Calculated properties

At the ωB97X level, K$_2$ZnSiTe$_4$ (space group I$\bar{4}$2m, tetragonal) shows a volume per atom of 33.3 A^3/atom. At the r2SCAN+rVV10 level, Fr2InBr5 (space group I4mm) shows a volume per atom of 41.2 A^3/atom. According to r2SCAN, intermetallic Sc$_{4}$RhPt$_{2}$Ag (space group R$\bar{3}$m, #166) has a volume per atom of 17.9 A^3/atom. According to r2SCAN, MgAg6Zn3 (space group P21/m) has a volume per atom of 16.4 A^3/atom. According to r2SCAN, NbW2Mo (space group Immm) has a volume per atom of 16.3 A^3/atom. According to optB88-vdW, MnScAsO (space group P4/nmm, #129) has a volume per atom of 14.2 A^3/atom. At the r2SCAN level, barium aluminum selenide (Ba$_{3}$Al$_{12}$Se$_{20}$) (space group Pmn2$_{1}$, #31) shows a volume per atom of 26.8 A^3/atom. According to r2SCAN, intermetallic RuPdZnGa (space group Pmmm, #47) has a volume per atom of 13.7 A^3/atom.